DFT results

Formula  Symmetry  System  Method  Remark  Result  experimental value
PtMgSc2  P4/mmm, #123  -  r2SCAN  -  absolute value of the nuclear quadrupole coupling constant of magnesium 4.31 MHz; highest NQR transition frequency for Mg 1.29 MHz  -
α-CO  P213  -3.6% uniaxial strain along [001]  r²SCAN+D3(BJ)  doubtful: two programs disagree under rev-vdW-DF2  cell volume per atom 19.8 Å³/atom  -
PtPd4Co  C2/m, #12  -  r2SCAN  -  logarithmic volume derivative of the magnetic moment 0.09; B 192 GPa  -
ZnRuCa  C2/m, #12  -  SG4  -  mean density of states in a window of roughly ±0.4 eV centred on EF 0.622 states/eV per atom  -
Pu2AgTl3Se6  C2/m, #12  -  HSE06  -  calculated direct gap Eg^dir 0.64 eV  -
ZrAg2F6  P21/c, #14  -  r2SCAN  -  average Bader charge of Ag 0.82 e; average Bader charge of Zr 2.87 e; average Bader charge of F -0.75 e  -
Cs2GeW3O12  C2, #5  -  r2SCAN  -  energy above the hull (EAH) 0.0 meV/atom; cohesive energy Ec 5.83 eV per atom; ρ_calc 6.78 g/cm3; SOC-corrected formation energy -2.303 eV per atom  -
Ag2Mg2Li  Cmcm, #63  -  r2SCAN  -  modulus of elasticity in shear 25 GPa; E 65 GPa  -
NF3  F23  -  r²SCAN+rVV10  -  formation energy from the elements -0.54 eV per atom  -
VIrCaO6  C2/c, #15  -  r2SCAN  -  size of the spin moment per iridium atom with spin-orbit interaction included 0.68 μ_B  -
Ba5AuAs  P21/m  -  r²SCAN+rVV10  -  cohesive energy Ec 3.23 eV per atom; ρ_calc 4.63 g/cm3; SOC-corrected formation energy -0.656 eV per atom  -
Y3PdAg2In3  P-62m  -  r2SCAN  -  L* 76; CIELAB red-green coordinate a* -3; CIE 1976 b* coordinate 5; CIE 1976 a,b chroma 6  -
Au2ZnAl  C2/m  -  r2SCAN  -  average Bader charge of Au -1.20 e; average Bader charge of Zn 0.59 e; average Bader charge of Al 1.82 e  -
ZnNiCoV  P4mm, #99  -  r2SCAN  -  orbital-resolved DOS at EF for V 3d (eV⁻¹ per V atom) 1.34; orbital-resolved DOS at EF for Co 3d (eV⁻¹ per Co atom) 0.38; orbital-resolved DOS at EF for Ni 3d (eV⁻¹ per Ni atom) 0.59; orbital-resolved DOS at EF for Zn 3d (eV⁻¹ per Zn atom) 0.012  -
IrMgNa2O4  P2/m, #10  -  r2SCAN  -  total solar absorptance of an opaque surface 84 %; visible light transmission (VLT) through a 10 nm film 85 %; width of the photon-energy range with hyperbolic dispersion 0.47 eV; interband ε2 averaged over 800–2500 nm 0.97  -
SnZnAg2TeS3  Cm, #8  -  r²SCAN+rVV10  -  NN Zn–S separation 2.33 Å; NN Sn–S separation 2.42 Å; NN Ag–S separation 2.53 Å; NN Zn–Te separation 2.65 Å  -
FeC4PH12Br4  F-43m, #216  -  r²SCAN+rVV10  -  VB1–VB2 splitting in the spin channel of the VBM 0.00 eV  -
Mn2Ni9Bi  P4/mmm  -  r2SCAN  -  orbital-resolved DOS at EF for Mn 3d (eV⁻¹ per Mn atom) 0.20; orbital-resolved DOS at EF for Ni 3d (eV⁻¹ per Ni atom) 0.53; orbital-resolved DOS at EF for Bi 6s (eV⁻¹ per Bi atom) 0.037; orbital-resolved DOS at EF for Bi 6p (eV⁻¹ per Bi atom) 0.30  -
SrB3F12  P63/m, #176  -  r2SCAN  -  calculated VBM–CBM gap 0.00 eV  -
Ag3CoC6P6  P-31m, #162  -  HSE06  -  calculated VBM–CBM gap 2.42 eV  -
UOS  P4/nmm  (100) surface, 7.5 Å film  r2SCAN  doubtful  mean density of states in a window of roughly ±0.2 eV centred on EF 0.588 states/eV per atom; near-EF spin polarization 99.88 %  -
ZnCuPtNb  F-43m, #216  -  r2SCAN  -  average Bader charge of Nb 1.38 e; average Bader charge of Pt -1.46 e; average Bader charge of Cu -0.21 e; average Bader charge of Zn 0.30 e  -
Ca3Ni2Zn2P4  P-3m1  -  r2SCAN  -  cell volume per atom 18.2 Å³/atom  -
Ba4GeSI2  P2/m  -  r²SCAN+rVV10  -  calculated Eg (with SOC) 0.00 eV  -
IrFe2  Cmcm, #63  -  r2SCAN  -  DOS at the Fermi level 0.41 per eV per atom  -
Rb2Te5  C2/m, #12  -  r²SCAN+rVV10  -  first moment of the normalized rubidium partial phonon density of states 67 1/cm; first moment of the normalized tellurium partial phonon density of states 84 1/cm  -
NiCoTe2O6  C2, #5  -  r²SCAN+U  -  cell volume per atom 14.3 Å³/atom  -
Co7Mo6 mu phase  -  -  N12  -  mean density of states in a window of roughly ±0.4 eV centred on EF 1.236 states/eV per atom; near-EF spin polarization -4.76 %; maximum site-projected spin moment 0.851 μ_B  -
RhGa5  Cmcm  -  r2SCAN  -  Drude plasma energy ħΩ_p 5.06 eV; vF,rms 6.89 ×10⁵ m/s; interconnect figure of merit ρλ 14.0 ×10⁻¹⁶ Ω m²; plasma frequency along the direction where it is lowest 3.69 eV; ωp,max 5.91 eV; ρλ along the most favorable axis 10.7 ×10⁻¹⁶ Ω m²  -
Al4Ru5Ta  P4/mmm, #123  Cu(Ru) (next to 4 Al, 6 Ru and 4 Ta), 1/20 substitution  HSE06  -  mean density of states in a window of roughly ±0.4 eV centred on EF 0.341 states/eV per atom  -
LaRh  Cmcm  -  PET-MAD (a learned potential that was trained on r²SCAN), at its own relaxed structure and not DFT's  -  formation energy from the elements -0.75 eV per atom  formation enthalpy = -113 kJ/mol (298 K, high temperature calorimetry)
Mg2Ba2Sb3  C2/m, #12  -  r2SCAN  doubtful  electron effective mass 0.47 m₀  -